Calculated properties

Compound & Symmetry & Functional & Result \\
\hline
Li3WRh4 & I4/mmm & DFT (r2SCAN) & interband ε_2 at 0.5 eV 55; interband ε_2 at 0.75 eV 78; interband ε_2 at 1 eV 49; interband ε_2 at 1.25 eV 38; interband ε_2 at 1.5 eV 34; interband ε_2 at 2 eV 31 \\
BaAg2In & P6_3/mmc & DFT (r2SCAN) & interband ε_2 at 3 eV 4.8; interband ε_2 at 5 eV 4.7 \\
In2Al & C2/c & DFT (r2SCAN) & interband ε_2 at 3 eV 5.2; interband ε_2 at 5 eV 0.99 \\
Pd2TeSe3 & C2/m & r2SCAN+rVV10 & interband ε_2 at 3 eV 8.1; interband ε_2 at 5 eV 2.2 \\
Zn3Ga & P2_1/m & DFT (r2SCAN) & interband ε_2 at 3 eV 15; interband ε_2 at 5 eV 2.1 \\
Sr4Fe3O10 & I4/mmm & r2SCAN+U & interband ε_2 at 0.5 eV 5.4; interband ε_2 at 0.75 eV 6.7; interband ε_2 at 1 eV 8.6; interband ε_2 at 1.25 eV 7.4; interband ε_2 at 1.5 eV 5.4; interband ε_2 at 2 eV 3.3 \\
PdCu2Zn & I-4m2 & DFT (r2SCAN) & interband ε_2 at 0.5 eV 34; interband ε_2 at 0.75 eV 18; interband ε_2 at 1 eV 18; interband ε_2 at 1.25 eV 14; interband ε_2 at 1.5 eV 13; interband ε_2 at 2 eV 12 \\
Zr2Ni4ZnAl & P-3m1 & DFT (r2SCAN) & interband ε_2 at 3 eV 14; interband ε_2 at 5 eV 9.3 \\